Computed values

Ti2(PO4)2(SeO4) (space group Cc) by r2SCAN → minimum P–O interatomic distance 1.52 Å, minimum Se–O interatomic distance 1.62 Å, minimum Ti–O interatomic distance 1.83 Å
Sc4Mg3Cu (space group P4/mmm) by r2SCAN → minimum Sc–Cu interatomic distance 2.78 Å, minimum Sc–Mg interatomic distance 3.18 Å
LiCoP2O7 (space group P21) by r2SCAN+U → minimum P–O interatomic distance 1.51 Å, minimum Co–O interatomic distance 1.89 Å, minimum Li–O interatomic distance 1.94 Å
ZrPd7Al2 (space group I4/mmm) by r2SCAN → minimum Pd–Al interatomic distance 2.50 Å, first-neighbor distance r(Pd–Pd) 2.82 Å, minimum Zr–Pd interatomic distance 2.82 Å
La4Rh2Pd (space group I-42d) by r2SCAN → minimum La–Rh interatomic distance 2.79 Å, minimum La–Pd interatomic distance 2.93 Å
Ag6Al5 (space group P1) by r2SCAN → minimum Ag–Al interatomic distance 2.73 Å
KPu2S3 (space group P63/mmc) by r2SCAN+rVV10 → minimum Pu–S interatomic distance 2.77 Å, minimum K–S interatomic distance 3.18 Å
InICl2 (space group C2/m) by r2SCAN+rVV10 → minimum In–Cl interatomic distance 2.55 Å, minimum In–I interatomic distance 2.87 Å
CrNbSe4 (space group P-6m2) by r2SCAN+rVV10 → minimum Cr–Se interatomic distance 2.50 Å, minimum Nb–Se interatomic distance 2.60 Å
RuI2Br (space group Ama2) by r2SCAN+rVV10 → minimum Ru–Br interatomic distance 2.55 Å, minimum Ru–I interatomic distance 2.64 Å
Rb2HgZn2Se4 (space group C2/m) by r2SCAN+rVV10 → minimum Zn–Se interatomic distance 2.43 Å, minimum Hg–Se interatomic distance 2.77 Å, minimum Rb–Se interatomic distance 3.48 Å
MnGa2S4 (space group I-42m) by r2SCAN → minimum Ga–S interatomic distance 2.29 Å, minimum Mn–S interatomic distance 2.41 Å
Sr2CaNi9 (space group R-3m) by r2SCAN → first-neighbor distance r(Ni–Ni) 2.38 Å, minimum Ca–Ni interatomic distance 2.90 Å, minimum Sr–Ni interatomic distance 2.94 Å
CaNi2Ge2 (space group I4/mmm) by r2SCAN → minimum Ni–Ge interatomic distance 2.34 Å, minimum Ca–Ge interatomic distance 3.15 Å
Ca2MgSbAs (space group Cmc21) by r2SCAN+rVV10 → minimum Mg–As interatomic distance 2.62 Å, minimum Mg–Sb interatomic distance 2.88 Å, minimum Ca–As interatomic distance 2.93 Å
La5Ni6Ga11 (space group Cmmm) by r2SCAN → minimum Ni–Ga interatomic distance 2.43 Å, minimum La–Ni interatomic distance 2.78 Å